Compound, Method, Remark, High-frequency (clamped-ion) inverse interface capacitance [m²/F], EOT adder in the frozen-ion approximation [Å]
hexagonal BN (0001)/TiC (100) interface, r²SCAN+rVV10, an idealized interface; this method failed its lab check, 4.2, 1.4